{"compound": "Pb₀.₅Y₀.₅Te", "space_group": "Fm3̄m, cubic", "system": "substitutionally disordered alloy", "method": "r²SCAN+rVV10", "remark": "The cell didn't keep the structure that is given, since its atoms moved up to 2.0 Å from their sites, so its values are those of a distorted form", "mean Pb–Te bond distance in the given structure [angstrom]": 3.59, "mean Y–Te bond distance in the given structure [angstrom]": 3.16}
{"compound": "B₀.₆₂₅Ga₀.₃₇₅N", "space_group": "P6₃/mmc, hexagonal", "system": "substitutionally disordered alloy", "method": "r²SCAN+rVV10", "remark": "The cell didn't keep the structure that is given, since its atoms moved up to 1.1 Å from their sites, so its values are those of a distorted form", "mean B–N bond distance in the given structure [angstrom]": 1.48, "mean Ga–N bond distance in the given structure [angstrom]": 1.85}